Ag3FePd3O8 in C2/m / r2SCAN+U / total magnetic moment: 0.00 μB per formula unit
NbMo2O6 in P42/mnm / DFT (PBEsol) / total magnetic moment: 0.00 μB per formula unit
Fe11Co3Sn2 in No. 221 / r2SCAN meta-GGA / total magnetic moment: 36.06 μB per formula unit
ZrMnAs in Pnma / r2SCAN meta-GGA / total magnetic moment: 0.00 μB per formula unit
CaLa4Si3O13 in No. 173 / r2SCAN meta-GGA / total magnetic moment: 0.00 μB per formula unit
Sc3Ni2In4 in No. 174 / r2SCAN meta-GGA / total magnetic moment: 0.00 μB per formula unit
YMgAuO3 in No. 12 / r2SCAN meta-GGA / total magnetic moment: 0.00 μB per formula unit
Tl2CO3 in C2/m / r2SCAN meta-GGA / total magnetic moment: 0.00 μB per formula unit
Ti11Ta7Sn9C12 in P31m / r2SCAN meta-GGA / total magnetic moment: 0.00 μB per formula unit
W10Mo5Tc3PbSb in Amm2 / r2SCAN+rVV10 / total magnetic moment: 0.00 μB per formula unit
YCoAl in No. 62 / r2SCAN meta-GGA / total magnetic moment: 0.00 μB per formula unit
VFe3Se4 in No. 215 / mBEEF (remark: doubtful; another spin order may be lower) / total magnetic moment: 9.00 μB per formula unit
Ni5O8 in No. 166 / r2SCAN+U / total magnetic moment: 0.00 μB per formula unit
AgDyO2 in No. 141 / r2SCAN meta-GGA (remark: another spin order may be lower) / total magnetic moment: 5.01 μB per formula unit
BaCd4Al12S21 in No. 42 / r2SCAN+rVV10 / total magnetic moment: 0.00 μB per formula unit
MnFe4Co2Pd in No. 131 / r2SCAN meta-GGA (remark: another spin order may be lower) / total magnetic moment: 19.50 μB per formula unit